Calculations on Si replacing B complexed with a H interstitial defect in cubic BN with DFT-r2SCAN yield a (0/+2) CTL above the VBM of 1.89 eV.
With DFT-HSE06, we obtain for a N interstitial in Ba5Si2N6 in P212121, orthorhombic a (+1/+2) CTL above the VBM of 0.25 eV, a (+1/+2) CTL below the CBM of 2.22 eV, a (0/+1) CTL above the VBM of 0.76 eV, a (0/+1) CTL below the CBM of 1.71 eV, a (-1/0) CTL above the VBM of 1.65 eV and a (-1/0) CTL below the CBM of 0.82 eV.
With DFT-HSE06, we obtain for a Li interstitial defect in antifluorite Mg2Sn a (0/+1) CTL above the VBM of 0.20 eV and a (0/+1) CTL below the CBM of 0.00 eV.
With DFT-HSE06, we obtain for a missing Zn atom in NaZnP in P4/nmm, tetragonal a (-1/0) CTL above the VBM of 0.04 eV, a (-1/0) CTL below the CBM of 1.73 eV, a (-2/-1) CTL above the VBM of 0.15 eV and a (-2/-1) CTL below the CBM of 1.62 eV.
With DFT-HSE06, we obtain for N replacing O in tausonite (SrTiO3) (remark: The perfect crystal gains by a distortion that a defect or a carrier set off in another calculation, so it is probably unstable at 0 K, and these numbers are for the undistorted form) a (+2/+3) CTL above the VBM of 1.08 eV and a (+2/+3) CTL below the CBM of 2.26 eV.
Calculations on a missing S atom in orthorhombic AgGaS2 (site 4a at 0.1 0.14 0.61) with DD-RSH-CAM yield a (0/+2) CTL above the VBM of 1.28 eV, a (0/+2) CTL below the CBM of 1.67 eV, a (-1/0) CTL above the VBM of 2.48 eV, a (-1/0) CTL below the CBM of 0.47 eV, a (-2/-1) CTL above the VBM of 2.83 eV and a (-2/-1) CTL below the CBM of 0.11 eV.
With r2SCAN with HSE06 band edges, we obtain for As replacing Se in rocksalt MgSe (remark: further charges may be stable) a (+1/+3) CTL above the VBM of 0.33 eV, a (+1/+3) CTL below the CBM of 2.33 eV, a (0/+1) CTL above the VBM of 0.47 eV, a (0/+1) CTL below the CBM of 2.19 eV, a (-1/0) CTL above the VBM of 0.95 eV and a (-1/0) CTL below the CBM of 1.71 eV.
Calculations on Zr replacing Ac in AcCl3 in P63/m, hexagonal with r2SCAN+rVV10 with HSE06 band edges yield a (0/+1) CTL above the VBM of 3.47 eV, a (0/+1) CTL below the CBM of 2.91 eV, a (-1/0) CTL above the VBM of 5.01 eV, a (-1/0) CTL below the CBM of 1.36 eV, a (-2/-1) CTL above the VBM of 6.01 eV and a (-2/-1) CTL below the CBM of 0.37 eV.
With DD-RSH-CAM, we obtain for Mg replacing Lu in C-type Lu2Si2O7 a (+2/+3) CTL above the VBM of 0.07 eV, a (+2/+3) CTL below the CBM of 8.47 eV, a (-1/0) CTL above the VBM of 2.46 eV and a (-1/0) CTL below the CBM of 6.09 eV.
Calculations on an O interstitial in rocksalt SrO with r2SCAN with HSE06 band edges yield a (-2/0) CTL above the VBM of 3.12 eV and a (-2/0) CTL below the CBM of 1.68 eV.
Calculations on Hf replacing Zr complexed with a missing O atom in baddeleyite (ZrO2) with DFT-r2SCAN (remark: at or just beyond a band edge in HSE06) yield a (-2/-1) CTL above the VBM of 4.40 eV.
With r2SCAN with HSE06 band edges, we obtain for F replacing Se in FeSe2 in Pa-3, cubic a (0/+1) CTL above the VBM of 1.23 eV and a (0/+1) CTL below the CBM of 0.35 eV.
Calculations on Sb replacing Se in ScSiSe3 in R-3, rhombohedral with r2SCAN+rVV10 with HSE06 band edges (remark: further charges may be stable) yield a (+1/+3) CTL above the VBM of 0.34 eV, a (+1/+3) CTL below the CBM of 1.69 eV, a (0/+1) CTL above the VBM of 0.80 eV, a (0/+1) CTL below the CBM of 1.23 eV, a (-1/0) CTL above the VBM of 1.30 eV and a (-1/0) CTL below the CBM of 0.73 eV.
With r2SCAN with HSE06 band edges, we obtain for a missing Ba atom in Ba6SnNb4O18 in R-3m, rhombohedral (site 6c at 0 0 0.36) (remark: further charges may be stable) a (-2/+2) CTL above the VBM of 0.73 eV and a (-2/+2) CTL below the CBM of 4.04 eV.
Calculations on a Cu interstitial defect in ZnBr2 in I41/acd, tetragonal with DFT-HSE06 yield a (-1/+1) CTL above the VBM of 3.75 eV.
With DD-RSH-CAM, we obtain for Nb replacing Ti in SrTiN2 in P4/nmm, tetragonal (remark: further charges may be stable) a (0/+1) CTL above the VBM of 2.34 eV and a (0/+1) CTL below the CBM of 0.00 eV.
With r2SCAN+rVV10 with HSE06 band edges, we obtain for F on Te's site in Ag2SnTe2S in Cmc21 a (-1/+1) CTL above the VBM of 0.26 eV and a (-1/+1) CTL below the CBM of 0.33 eV.
Calculations on F replacing O in Te2O5 in P21, monoclinic (site 2a at 0.12 0.35 0.49) with r2SCAN with HSE06 band edges yield a (-1/+1) CTL above the VBM of 2.60 eV and a (-1/+1) CTL below the CBM of 0.56 eV.
With DFT-r2SCAN, we obtain for Zn replacing Al complexed with a missing O atom in α-Al2O3 in R-3c, rhombohedral (remark: at or just beyond a band edge in HSE06) a (-2/-1) CTL above the VBM of 7.37 eV.
Calculations on Si replacing Y complexed with Si replacing Y in cubic Y2O3 in Ia-3, cubic with PBE0 (remark: the host may rearrange around Si_Y–Si_Y(+4)) yield a (+3/+4) CTL above the VBM of 0.76 eV.
Calculations on a Nb interstitial in Mg3Nb2O8 in Cmce, orthorhombic with DD-RSH-CAM yield a (+4/+5) CTL above the VBM of 3.52 eV, a (+4/+5) CTL below the CBM of 4.43 eV, a (0/+1) CTL above the VBM of 6.09 eV, a (0/+1) CTL below the CBM of 1.86 eV, a (-3/-2) CTL above the VBM of 7.11 eV and a (-3/-2) CTL below the CBM of 0.84 eV.
With r2SCAN+rVV10 with HSE06 band edges, we obtain for F replacing S in Ag2In2SeS3 in C2, monoclinic (site 2b at 0 0.25 0.5) (remark: further charges may be stable) a (-1/+1) CTL above the VBM of 1.26 eV and a (-1/+1) CTL below the CBM of 0.09 eV.
Calculations on La replacing Hg in HgCd3Te4 in P-4m2, tetragonal with DFT-HSE06 yield a (0/+1) CTL above the VBM of 1.11 eV and a (0/+1) CTL below the CBM of 0.00 eV.
With r2SCAN+rVV10 with HSE06 band edges, we obtain for a missing N atom in C6H11N3 in C2/c, monoclinic (site 8f at 0.22 0.03 0.06) a (-1/+1) CTL above the VBM of 3.06 eV and a (-1/+1) CTL below the CBM of 2.31 eV.
With DFT-r2SCAN, we obtain for F replacing C complexed with a Si antisite on the C site in 4H-SiC in P63mc, hexagonal a (+1/+3) CTL above the VBM of 0.14 eV, a (0/+1) CTL above the VBM of 2.33 eV and a (-1/0) CTL above the VBM of 2.67 eV.
With DFT-r2SCAN, we obtain for an As antisite on the Ga site complexed with Si replacing Ga in cubic GaAs (remark: the host may rearrange around As_Ga–Si_Ga(-1); at or just beyond a band edge in HSE06) a (-1/+1) CTL above the VBM of 1.15 eV.
Calculations on Sb vacancy in InSbS3 in Pnma with DFT-HSE06 (remark: further charges may be stable) yield a (+1/+3) CTL above the VBM of 0.56 eV, a (+1/+3) CTL below the CBM of 1.59 eV, a (-1/+1) CTL above the VBM of 1.16 eV, a (-1/+1) CTL below the CBM of 0.99 eV, a (-3/-1) CTL above the VBM of 1.30 eV and a (-3/-1) CTL below the CBM of 0.84 eV.
Calculations on interstitial O in α-Si3N4 in P31c with DFT-HSE06 yield a (0/+1) CTL above the VBM of 0.87 eV, a (0/+1) CTL below the CBM of 5.27 eV, a (-2/0) CTL above the VBM of 2.60 eV and a (-2/0) CTL below the CBM of 3.53 eV.
Calculations on a missing Hg atom in HgCdS2 in Pna21, orthorhombic with DFT-HSE06 yield a (+2/+4) CTL above the VBM of 0.11 eV, a (+2/+4) CTL below the CBM of 1.21 eV, a (0/+2) CTL above the VBM of 0.75 eV, a (0/+2) CTL below the CBM of 0.57 eV, a (-2/0) CTL above the VBM of 0.80 eV and a (-2/0) CTL below the CBM of 0.52 eV.
Calculations on a Mo antisite on the Mg site in double perovskite Sr2MgMoO6 in I4/m, tetragonal with r2SCAN with HSE06 band edges (remark: further charges may be stable) yield a (+3/+4) CTL above the VBM of 3.00 eV, a (+3/+4) CTL below the CBM of 0.55 eV, a (+1/+3) CTL above the VBM of 3.26 eV and a (+1/+3) CTL below the CBM of 0.28 eV.
Calculations on a S antisite on the Zn site in 6H-ZnS (site 2a at 0 0 0) with DD-RSH-CAM yield a (-2/-1) CTL above the VBM of 2.76 eV and a (-2/-1) CTL below the CBM of 1.35 eV.
Calculations on a missing Cd atom in Ag2Cd3P10 in R3m, rhombohedral with r2SCAN with HSE06 band edges (remark: further charges may be stable) yield a (-2/0) CTL above the VBM of 0.86 eV and a (-2/0) CTL below the CBM of 0.67 eV.